{"compound": "Na2TlGaSe6", "space_group": "Cm", "method": "r²SCAN", "lowest zone-center optical phonon frequency (negative if imaginary) [cm⁻¹]": -26.89}
{"compound": "ordered CdS0.4Te0.6", "space_group": "I-4m2", "method": "PET-OMAD-S (machine-learned potential)", "lowest zone-center optical phonon frequency (negative if imaginary) [cm⁻¹]": 28.99, "isotropic average of the lattice thermal conductivity tensor at 300 K [W/mK]": 3.417, "basal-plane (⊥ c) lattice thermal conductivity at T = 300 K [W/mK]": 3.964, "mean κ_lat of the monoisotopic crystal at T = 300 K [W/mK]": 3.458}
{"compound": "Na2Mg2AsBi", "space_group": "P4mm", "method": "PET-OMat-S (machine-learned potential)", "lowest zone-center optical phonon frequency (negative if imaginary) [cm⁻¹]": 62.74}
{"compound": "FeCo4Pd", "space_group": "P3m1", "method": "PET-OMat-S (machine-learned potential)", "lowest zone-center optical phonon frequency (negative if imaginary) [cm⁻¹]": 62.59}
{"compound": "epsilon-indium sulfide", "system": "(10-10)-plane biaxial strain: +1%, cell clamped out of plane", "method": "PET-MAD-S 1.6+D3(BJ) (machine-learned potential)", "lowest zone-center optical phonon frequency (negative if imaginary) [cm⁻¹]": 63.82}
{"compound": "MgRuTe", "space_group": "F-43m", "method": "GGA-PBEsol", "lowest zone-center optical phonon frequency (negative if imaginary) [cm⁻¹]": 153.9}
{"compound": "Mg8Cu2AlZn", "space_group": "P422", "system": "ε = +1% along [001], all other strain components zero", "method": "SevenNet-l3i5 (machine-learned potential)", "lowest zone-center optical phonon frequency (negative if imaginary) [cm⁻¹]": 91.15}
{"compound": "Rh2IrSb", "space_group": "I4/mmm", "system": "at the lattice parameters of Rh2CoSb", "method": "SevenNet-l3i5 (machine-learned potential)", "lowest zone-center optical phonon frequency (negative if imaginary) [cm⁻¹]": 86.25}
{"compound": "LiCuGa2Se4", "space_group": "I-42m", "method": "HSE06", "lowest zone-center optical phonon frequency (negative if imaginary) [cm⁻¹]": 71.79}
{"compound": "chalcopyrite magnesium silicon arsenide", "method": "SevenNet-l3i5+D3(BJ) (machine-learned potential)", "lowest zone-center optical phonon frequency (negative if imaginary) [cm⁻¹]": 66.37}
{"compound": "B3Al3P2Sb4", "space_group": "P3m1", "method": "r²SCAN", "lowest zone-center optical phonon frequency (negative if imaginary) [cm⁻¹]": -34.02}
{"compound": "PtGaSi", "space_group": "F-43m", "method": "GGA-PBEsol", "lowest zone-center optical phonon frequency (negative if imaginary) [cm⁻¹]": 184.7, "mean free path l_e of conduction electrons at 300 K [nm]": 7.480}
{"compound": "laitakarite (Bi4Se3)", "method": "r²SCAN+D3(BJ)", "lowest zone-center optical phonon frequency (negative if imaginary) [cm⁻¹]": 23.32}
{"compound": "HgGaAlS3Se", "space_group": "P1", "method": "LDA", "lowest zone-center optical phonon frequency (negative if imaginary) [cm⁻¹]": 58.79}
{"compound": "AlBAs2", "space_group": "R3m", "system": "-3% uniaxial strain along [1-100], other dimensions held", "method": "CHGNet 0.3.0 (machine-learned potential)", "lowest zone-center optical phonon frequency (negative if imaginary) [cm⁻¹]": 41.57}
{"compound": "Rb2MgSnSe4", "space_group": "I-4", "method": "GGA-PBEsol", "lowest zone-center optical phonon frequency (negative if imaginary) [cm⁻¹]": 32.63, "mean high-frequency relative permittivity": 5.052, "directionally averaged long-wavelength refractive index": 2.248, "birefringence Δn (n_e − n_o)": -0.088}
{"compound": "GeH4", "space_group": "C2/c", "system": "at 8 GPa", "method": "r²SCAN+rVV10", "lowest zone-center optical phonon frequency (negative if imaginary) [cm⁻¹]": 71.82}
{"compound": "Ta2NbWO6", "space_group": "R3", "method": "PET-OMAD-S (machine-learned potential)", "lowest zone-center optical phonon frequency (negative if imaginary) [cm⁻¹]": 152.8}
{"compound": "Ga2AlBP4", "space_group": "P3m1", "system": "+1.5% biaxial strain in the (10-10) plane", "method": "GFN1-xTB (tight binding)", "lowest zone-center optical phonon frequency (negative if imaginary) [cm⁻¹]": 64.40}
{"compound": "Mo2RhNi", "space_group": "Pmmm", "method": "MACE-MPA-0 (machine-learned potential)", "lowest zone-center optical phonon frequency (negative if imaginary) [cm⁻¹]": 101.6}
{"compound": "Zn3SnTe4", "space_group": "I-42m", "method": "GGA-PBEsol", "lowest zone-center optical phonon frequency (negative if imaginary) [cm⁻¹]": 23.32}
{"compound": "CaOs2As2", "space_group": "I4/mmm", "method": "GGA-PBEsol", "lowest zone-center optical phonon frequency (negative if imaginary) [cm⁻¹]": 91.83, "phonon-induced electrical resistivity parallel to the basal plane at 300 K [μΩ cm]": 45.26, "c-axis ρ_e-ph at 300 K [μΩ cm]": 25.46, "λ_ep": 0.376, "mean free path l_e of conduction electrons at 300 K [nm]": 6.338}
{"compound": "Sc2RuNi", "space_group": "P4/mmm", "method": "vdW-DF-cx", "lowest zone-center optical phonon frequency (negative if imaginary) [cm⁻¹]": 153.8}
{"compound": "MnSeF", "space_group": "P3m1", "system": "shear strain of +0.75% between the [11-20] and [1-100] directions", "method": "rVV10", "lowest zone-center optical phonon frequency (negative if imaginary) [cm⁻¹]": 130.4}
{"compound": "MgAl2Se4", "space_group": "P-42m", "method": "rev-vdW-DF2", "lowest zone-center optical phonon frequency (negative if imaginary) [cm⁻¹]": 85.50, "isotropic average of the lattice thermal conductivity tensor at 300 K [W/mK]": 9.792, "basal-plane (⊥ c) lattice thermal conductivity at T = 300 K [W/mK]": 11.57, "c-axis phonon thermal conductivity κ_ph at T = 300 K [W/mK]": 6.231, "mean κ_lat of the monoisotopic crystal at T = 300 K [W/mK]": 10.22}
{"compound": "K4CuP2S8", "space_group": "P-1", "method": "GGA-PBEsol", "lowest zone-center optical phonon frequency (negative if imaginary) [cm⁻¹]": 42.55}
{"compound": "YOs2GeAs", "space_group": "I4mm", "method": "r²SCAN", "lowest zone-center optical phonon frequency (negative if imaginary) [cm⁻¹]": 106.7}
{"compound": "Mg2Zn3CdS2Se4", "space_group": "P1", "system": "(100)-plane biaxial strain: -4.5%, cell clamped out of plane", "method": "r²SCAN", "lowest zone-center optical phonon frequency (negative if imaginary) [cm⁻¹]": 41.61}
{"compound": "Cd3ZnTe4", "space_group": "Amm2", "system": "+1.5% uniaxial strain along [100]", "method": "r²SCAN", "lowest zone-center optical phonon frequency (negative if imaginary) [cm⁻¹]": 29.96}
{"compound": "CaSn4Se3S2", "space_group": "Cm", "method": "GGA-PBEsol", "lowest zone-center optical phonon frequency (negative if imaginary) [cm⁻¹]": -38.44}
{"compound": "SrPtCuGa2", "space_group": "P4/nmm", "method": "PET-MAD-S 1.6 (machine-learned potential)", "lowest zone-center optical phonon frequency (negative if imaginary) [cm⁻¹]": 22.35}
{"compound": "In6NP2As3", "space_group": "P3m1", "system": "under biaxial strain of +1% in the (0001) plane", "method": "GGA-PBEsol", "lowest zone-center optical phonon frequency (negative if imaginary) [cm⁻¹]": 27.97}